Computed values

formula	space group	method	unit cell volume [Å³]	number of atoms in the cell
cadmium metavanadate (CdV2O6)	Amm2	r2SCAN	309.9	18